{"compound": "Mn5Co6Zn", "space_group": "Cmmm", "method": "BEEF-vdW", "remark": "another spin order may be lower", "magnetic moment per formula unit [μB]": 19.21}
{"compound": "K2Mn3Br2Cl6", "space_group": "R-3m", "method": "r2SCAN+U+rVV10", "remark": "the magnetic order is undecided", "net magnetic moment [μB/formula unit]": 0.00}
{"compound": "tantalum molybdenum oxide (Ta3MoO8)", "space_group": "I4/mmm", "method": "DFT (PBEsol)", "remark": "another spin order may be lower", "net magnetisation [μB per formula unit]": 4.11}
{"compound": "L10 NiFe", "method": "DFT (PBEsol)", "net magnetic moment [μB per formula unit]": 3.14}
{"compound": "sodium tin selenide (NaSn3Se4)", "space_group": "I4/mmm", "method": "r2SCAN+rVV10", "magnetic moment [μB per formula unit]": 0.00}
{"compound": "Mg2Fe2Se5", "space_group": "C2/m", "method": "r2SCAN+rVV10", "M_tot per f.u. [Bohr magnetons]": 0.00}
{"compound": "calcium cobalt aluminum oxide (Ca2CoAlO5)", "space_group": "C2", "method": "r2SCAN+U", "net magnetisation [μB per formula unit]": 0.00}
{"compound": "thallium lead iodide (TlPbI3)", "space_group": "Cmcm", "method": "HSEsol", "total magnetic moment per formula unit [μB]": 0.00}
{"compound": "osmium boride (OsB2)", "space_group": "P63/mmc", "method": "r2SCAN meta-GGA", "net magnetic moment [μB per formula unit]": 0.00}
{"compound": "BaAlSiH", "space_group": "P-3m1", "method": "r2SCAN meta-GGA", "total spin moment per formula unit [μB]": 0.00}
{"compound": "scandium gallium oxide (Sc4Ga2O9)", "space_group": "Cmc21", "method": "PBE0", "net moment per formula unit [μB]": 0.00}
{"compound": "Cu2Co(AsO4)2", "space_group": "P-1", "method": "r2SCAN+U", "net moment per formula unit [μB]": 0.00}
{"compound": "zirconium selenide (Zr3Se5)", "space_group": "Fddd", "method": "r2SCAN+rVV10", "total spin moment [μB per formula unit]": 0.00}
{"compound": "Hf3B4As", "space_group": "P-6m2", "method": "r2SCAN meta-GGA", "net moment per formula unit [μB]": 0.00}
{"compound": "CaCu5-type LaCo5", "method": "r2SCAN meta-GGA", "total spin moment per formula unit [μB]": 7.40}
{"compound": "scandium iridium oxide (ScIrO3)", "space_group": "R3c", "method": "r2SCAN meta-GGA", "magnetic moment [μB/formula unit]": 0.00}
{"compound": "Mg2Ge3O8", "space_group": "P4332", "method": "HSEsol", "net magnetic moment [μB/formula unit]": 0.00}
{"compound": "Co5Al3 intermetallic", "space_group": "Cmmm", "method": "DFT-LDA", "magnetic moment [μB per formula unit]": 3.37}
{"compound": "AgCd2Xe2I5", "space_group": "Cm", "method": "r2SCAN+D4", "total spin moment per formula unit [μB]": 0.00}
{"compound": "Mn3Fe3Co intermetallic", "space_group": "R3m", "method": "DFT (PBEsol)", "remark": "not the ground state; doubtful", "magnetic moment [μB per formula unit]": 1.95}
{"compound": "niobium boride (Nb3B2)", "space_group": "P4/mbm", "method": "r2SCAN+rVV10", "magnetic moment [μB/formula unit]": 0.00}
{"compound": "LaW3O9", "space_group": "P-3m1", "method": "r2SCAN meta-GGA", "magnetic moment [μB/formula unit]": 0.00}
{"compound": "scandium hafnium gallium antimonide (ScHf4Ga4Sb)", "space_group": "Pmmn", "method": "r2SCAN meta-GGA", "net magnetisation [μB per formula unit]": 0.00}
{"compound": "NaSrHfSbO6", "space_group": "F-43m", "method": "HSE06 hybrid DFT", "total spin moment [μB per formula unit]": 0.00}